First-principles data

r²SCAN+rVV10 gives Pm-3m VTc(111) on P42/mnm TaO2(110) a work of separation (WoS) of 3.09 J m⁻², a closest atomic contact across the interface of 1.97 angstrom and a contact potential difference (CPD) of 0.592 eV.
a fit to the RPA's screening (on r²SCAN's bands) gives KBaBi (P6₃/mmc) a range-separation parameter of 1.09 Å⁻¹.
r²SCAN+rVV10 gives GeNb₃Te₆ (Pnma) an E_form of -0.6 eV per atom.
r²SCAN + SOC gives electrons in alpha-AuSe (C2/m) (remark: The undoped crystal's own electrons and holes change the coefficient by 10 μV/K or more up to 10²⁰ per cm³ at 300 K, up to 10²¹ at 600 K and up to 10²¹ at 900 K, and the second set's often at heavier doping and lower temperature too. Those values hang on the overlap, and on giving electrons and holes the same relaxation time. r2SCAN can close a real gap. HSE06 gives these bands no gap) a Seebeck coefficient S at T = 600 K and doping concentration 1e+18 cm⁻³ of -12 uV/K, a Seebeck coefficient S at T = 600 K and doping concentration 1e+19 cm⁻³ of -13 uV/K, a Seebeck coefficient S at T = 600 K and doping concentration 1e+20 cm⁻³ of -14 uV/K and a Seebeck coefficient S at T = 600 K and doping concentration 1e+21 cm⁻³ of -31 uV/K.
r²SCAN + SOC gives CB electrons in (H₃O)₂ZrF₆ (C2/c) (remark: The electrons are so heavy that they may hop rather than move in bands, which the calculation assumes) a Seebeck coefficient S at T = 900 K and doping concentration 1e+18 cm⁻³ of -850 uV/K, a Seebeck coefficient S at T = 900 K and doping concentration 1e+19 cm⁻³ of -652 uV/K, a Seebeck coefficient S at T = 900 K and doping concentration 1e+20 cm⁻³ of -454 uV/K and a Seebeck coefficient S at T = 900 K and doping concentration 1e+21 cm⁻³ of -251 uV/K.
r²SCAN with HSE06 band edges predicts that Al vacancy in kyanite (Al2SiO5) (P-1) (site 2i at 0.04 0.32 0.3) (remark: further charges may be stable) has an emission FWHM at 300 K for electron capture in charge state -2 of 0.84 eV.
r²SCAN+U predicts that MgFeHfVO₆ (R3) has a maximum on-site magnetic moment of 3.93 μB, a magnetization of 0.33 T and a FM stabilisation energy against the most favourable competing order of -109.7 meV per magnetic atom.
r²SCAN+rVV10 predicts that Sr₃Zn₂Sb₄ (C2/m) has an elastic constant C46 of 5.4 GPa.